Calculated properties

With r2SCAN + SOC, we obtain for PtGeS3 in C2/m, No. 12 an intrinsic carrier density at 900 K of 2.3e+16 cm^-3.